Compound, Symmetry, Theory, Remark, Result
zirconium titanate (ZrTiO4), No. 65, PBE, -, conventional cell volume 142.5 Å³; number of atoms in the cell 12; volume per atom 11.87 Å³
Zn4In5RhV2O18, C2/m, HSE06, -, conventional cell volume 694.2 Å³; number of atoms in the cell 60
RbMg2Zn2Bi3, No. 166, r2SCAN, -, "cell volume V (hexagonal axes, Z = 3) 747.1 Å³"
Sc2Ir2Al, Immm, r2SCAN, -, unit cell volume 176.9 Å³; number of formula units Z 2
CdGaAsS, R3m, r2SCAN, -, unit cell volume (hexagonal axes) 287.0 Å³; number of atoms in the cell 12
SrAlSiH, No. 156, r2SCANh, -, unit cell volume (Z = 1) 76.32 Å³
tetragonal InTe, I4/mcm, r2SCAN, -, conventional cell volume (Z = 8) 533.1 Å³
Li3Sr2SbO6, No. 70, r2SCAN, -, cell volume V (96 atoms) 1197 Å³
LaAgIn3, No. 107, r2SCAN, -, unit cell volume 256.1 Å³; number of atoms in the cell 10
PbSi7, No. 156, r2SCAN, -, conventional cell volume (Z = 1) 177.0 Å³
TlOBr, No. 59, rev-vdW-DF2, -, unit-cell volume (6 atoms) 140.8 Å³
scandium(III) selenide (Sc2Se3), No. 164, HSE06+D3, -, conventional cell volume 124.3 Å³; number of atoms in the cell 5
MnPd5, No. 123, MACE-MPA-0 (machine-learned potential), not the ground state, cell volume V (Z = 1) 92.44 Å³; volume per atom 15.41 Å³
K2CdGeSe4, No. 82, PET-MAD-S 1.6 (machine-learned potential), -, unit cell volume (16 atoms) 491.1 Å³
Ni5Zn4Ga, P4/m, PET-OMat-S (machine-learned potential), -, unit cell volume 120.9 Å³; number of atoms in the cell 10
KGaSiO4, No. 173, PBEsol, -, conventional cell volume 207.8 Å³; number of atoms in the cell 14
Ti4Ru8SnGe3, Pm-3m, r2SCAN-L, -, cell volume 230.0 Å³; number of formula units Z 1
Sr2Co2O5, Amm2, r2SCAN+U, -, conventional cell volume (Z = 4) 475.6 Å³; volume per atom 13.21 Å³
AcSn2Br7, No. 11, r2SCAN+rVV10, -, unit cell volume 661.0 Å³; number of formula units Z 2; volume per atom 33.05 Å³
MgTiCdGa, Pmmm, PBEsol, -, cell volume V (Z = 1) 69.66 Å³; volume per atom 17.42 Å³
BaMg(CO3)2, P21/m, r2SCAN, -, unit cell volume 238.8 Å³; number of formula units Z 2
Al5BN6, P3m1, PBEsol, -, unit cell volume 117.0 Å³; number of formula units Z 1; volume per atom 9.750 Å³
Li3Ag2NpS6, No. 12, r2SCAN, -, unit cell volume 445.7 Å³; number of atoms in the cell 24; volume per atom 18.57 Å³
Nb3VC2N2, No. 8, PBEsol, -, unit cell volume 167.1 Å³; number of atoms in the cell 16; volume per atom 10.45 Å³
CsAuHgTe2, No. 67, PBEsol, -, volume of the conventional unit cell 718.2 Å³; number of formula units Z 4; volume per atom 35.91 Å³
Zr4I4Br3Cl, P1, LDA, -, unit cell volume 322.6 Å³; number of formula units Z 1
ZrPdSi, No. 216, rev-vdW-DF2, -, unit cell volume (Z = 4) 226.7 Å³
YAlTe3, No. 11, LDA, -, unit cell volume (Z = 2) 333.3 Å³
palladium(II) selenide (PdSe), No. 166, r2SCAN+rVV10, -, "unit-cell volume (hexagonal axes, 12 atoms) 244.4 Å³"
D03 Fe3Ga, No. 225, r2SCAN, -, conventional cell volume 194.2 Å³; number of formula units Z 4
marcasite-type RuAs2, Pnnm, r2SCAN, -, unit cell volume 101.2 Å³; number of formula units Z 2; volume per atom 16.86 Å³
Cu4IrO4, No. 47, r2SCAN, -, unit cell volume (72 atoms) 794.2 Å³